AMSET in r2SCAN gives orthorhombic Na$_3$AlAs$_2$ (Ibam) (temperature: 300, carriers: electrons, doping: 19) a μ$_n$ at room temperature from AMSET of 122 cm² V⁻¹ s⁻¹, a thermoelectric power from AMSET for 10¹⁹ electrons/cm³ at room temperature of -141 μV/K and a peak n-type thermoelectric power factor S²σ at room temperature from AMSET of 16.0 μW/(cm K²).